Simulation summary

[DFT-r2SCAN] MgRh5Zn6 in Immm, #71: mean Bader basin volume (Mg) = 5.3 Å³, mean Bader basin volume (Rh) = 17.5 Å³, mean Bader basin volume (Zn) = 11.8 Å³
[DFT-PBEsol] La4CoSnBi in P21/m, #11, neutral Sn vacancy (V_Sn), 28-atom cell, from the pure elements (remark: doubtful: it relaxed to a cell whose proportions differ from the given one's by over 8%): defect formation energy = 2.90 eV
[r2SCAN+SOC] La2AgIn3 in P3m1, #156, at 6 GPa: density of states within about 0.2 eV of the Fermi level = 0.169 states/eV per atom
[DFT-HSE06] Ba6Co11Ga2O26 in P-3m1, #164: sizes of the largest moments within atomic spheres (Co) = 2.93 μB, sizes of the largest moments within atomic spheres (O) = 0.18 μB
[HSE06 + spin-orbit coupling] SnGe2Si in I-42d, electrons: Seebeck coefficient at 600 K (doping 1e+18 per cm³) = -594 μV/K, Seebeck coefficient at 600 K (doping 1e+19 per cm³) = -397 μV/K, Seebeck coefficient at 600 K (doping 1e+20 per cm³) = -212 μV/K, Seebeck coefficient at 600 K (doping 1e+21 per cm³) = -82 μV/K
[r2SCAN with HSE06 band edges] SrY2Si3O10 in P-1, #2, antisite Sr on the Y sublattice (Sr_Y), site 2i at 0.36 0.75 0.99, in the growth that favours it most (remark: further charges may be stable): formation energy with Fermi level in mid gap = -0.19 eV
[DFT-PBEsol] CuBiZrS4 in Imma, #74 (remark: doubtful: the gap is so narrow that the bands may be crossed or inverted): calculated band gap = 0.11 eV
[r2SCAN+rVV10] ZrGeTeSe3 in Cmc21: mean Bader charge (Zr) = 1.87 e, mean Bader charge (Ge) = 0.36 e, mean Bader charge (Te) = -0.39 e, mean Bader charge (Se) = -0.61 e
[DFT-HSE06] Cu2Ga2Se3S in C2, (001) surface, ending in Se over Ga, from the bulk band edges: surface ionization energy = 5.71 eV
[PET-OMat-S+D3(BJ) (machine-learned potential)] CdZnS2 in Pmn21, (100) surface, 7.9 Å film: surface energy = 0.52 J/m²
[r2SCAN+U+rVV10] NiCo2O6 in C2/m, #12: elastic constant (C11) = 111 GPa, elastic constant (C12) = 60.3 GPa, elastic constant (C13) = 102 GPa, elastic constant (C22) = 364 GPa, elastic constant (C23) = 58.4 GPa, elastic constant (C33) = 143 GPa
[DFT-r2SCAN] Mo2Be3Si in P4332, (211) surface: surface energy = 2.68 J/m²